Computed values

compound  space group  theory  volume of the conventional unit cell (Z = 1) [Å³]
ZrSn$_2$S$_3$Se$_3$  P3m1  r2SCAN+D3(BJ)  221.0